With r2SCAN+rVV10, we obtain for K$_{3}$BS$_{3}$ (P2$_{1}$/c) an elastic constant C$_{46}$ of -2.9 GPa.